Nd-Cu-Bi compound Nd5CuBi3 in P6_3/mcm, hexagonal by r2SCAN+rVV10 => elastic stiffness constant C11 108 GPa, elastic stiffness constant C12 57.1 GPa, elastic stiffness constant C13 34.4 GPa, elastic stiffness constant C33 101 GPa, elastic stiffness constant C44 24.2 GPa